Calculated properties

Ti4GeC2 (space group Cmcm, No. 63); DFT-r2SCAN; stiffness coefficient c44 115 GPa; stiffness coefficient c55 148 GPa; stiffness coefficient c66 166 GPa